DFT results

When Mg2LaBiO6 [R3, No. 146] is calculated with HSEsol, the unit cell volume (hexagonal axes, Z = 3) is 368.2 Å³.

We ran HSE06+D3 on ZnAlSbTe [R3m, No. 160] and found that its unit cell volume (hexagonal axes, 12 atoms) is 334.1 Å³ and its volume per atom is 27.84 Å³.

We ran r2SCAN on phi-Mn3Al10 and found that its unit cell volume (Z = 2) is 384.8 Å³.

We ran r2SCAN+D3(BJ) on HfPtS4 [P2/m, No. 10] and found that its unit cell volume (Z = 1) is 122.9 Å³.